{"compound": "tetragonal Ac1 Au5 In1", "space_group": "#119", "method": "DFT-r2SCAN", "cell volume [Å³]": 297.2, "number of formula units Z": 2, "volume per atom [Å³]": 21.23}